First-principles data

Compound & Space group & System & Theory & Remark & Surface IP [eV] \\
\hline
C$_3$N$_6$Y$_2$(010) surface & C2/m & top layer C3N6Y2, then C3N6Y2, from the bulk band edges & DFT (r2SCAN) & - & 5.52 \\
Al2(SO4)(OH)3Cl·6H2O & C2/c & (11-1) surface, ending in O (out of OH2) over H, 2 H (out of OH2) and H, from the bulk band edges & r²SCAN+rVV10 & - & 7.98 \\
cesium dysprosium chloride (Cs$_2$DyCl$_5$) & Pnma & (100) face, top layer 2 Cl, then Cs, Cl, Dy and Cs, from the bulk band edges & r²SCAN+rVV10 & 4f levels left out & 7.32 \\
calcium selenide (CaSe$_3$) & P-42$_1$m & (100) face & DFT (r2SCAN) & - & 5.80 \\
KCdGeAs2 & P-1 & (010) surface, ending in Cd over 2 As, from the bulk band edges & hybrid DFT (HSE06) & - & 4.04 \\
monoclinic HO$_2$Y(10-1) surface & - & top layer H, then O, from the bulk band edges & hybrid DFT (HSE06) & - & 6.43 \\
tin tungsten oxide (Sn$_3$W$_2$O$_9$) & P2$_1$3 & (100) face & DFT (r2SCAN) & - & 6.00 \\
barium yttrium scandium sulfide (Ba$_3$YScS$_6$) & R-3c & (01-12) face, top layer half a plane of BaY, then S, from the bulk band edges & hybrid DFT (HSE06) & - & 4.03 \\
MnMoO$_6$Te(001) surface & P2$_1$2$_1$2 & top layer 2 O, then Mo, from the bulk band edges & r²SCAN+U+rVV10 & - & 7.26 \\
C$_5$H$_6$O$_6$U(011) surface & P2$_1$/c & top layer half a plane of O, then H, from the bulk band edges & r²SCAN+rVV10 & - & 7.81 \\
thallium lanthanum oxide (TlLaO$_3$) & P6$_3$cm & (11-20) face & DFT (r2SCAN) & - & 5.56 \\
BaGeN$_2$(010) surface & Cmce & - & DFT (r2SCAN) & - & 1.96 \\
ZnCr2SnO6 & R3 & (01-15) surface, ending in O over O and CrSn, from the bulk band edges & r²SCAN+U & - & 6.40 \\
Ge$_3$Se$_4$Sn$_2$Te(010) surface & Cm & slab thickness = 8.2 Å & DFT-LDA & - & 4.86 \\
cesium uranium vanadium oxide (CsUVO$_6$) & P2$_1$/c & (100) face, top layer Cs, then O, from the bulk band edges & hybrid DFT (HSE06) & - & 5.57 \\
CuPdO2 & Pmna & (111) surface & DFT (r2SCAN) & - & 5.54 \\